formula  symmetry  theory  CIE L*  CIELAB red-green coordinate a*  CIELAB yellow-blue coordinate b*  CIELAB chroma C*
Mg2Ag2Au3  C2/m  r2SCAN  90  2  10  11
BaAu2Sb2  P4/nmm  r²SCAN+rVV10  75  0.00  1  1
LaPtAg  Pnma  r2SCAN  70  6  -1  6
PdRhO$_{3}$  Cmmm, No. 65  r2SCAN  67  -1  -1  1
Sr2Ag4Sn3Bi  P-4m2  r2SCAN  69  17  -8  19
FeCo$_{3}$Ir$_{4}$  I4/mmm, No. 139  r2SCAN  89  -1  1  2
MgIrPdZn  Pmmm, No. 47  r2SCAN  81  0.00  1  1
CeNi$_{2}$Ge$_{2}$  I4/mmm, No. 139  r2SCAN  69  10  3  11
ScZr$_{2}$Rh  P4mm, No. 99  r2SCAN  79  1  5  5
CaMg$_{10}$Ag$_{2}$  Fmmm, No. 69  r2SCAN  92  0.00  0.00  1
YbAl$_{2}$Ge$_{2}$  P$\bar{3}$m1, No. 164  r2SCAN  71  2  -6  6
NaEuCoH$_{6}$  F$\bar{4}$3m, No. 216  r2SCAN  39  1  -9  9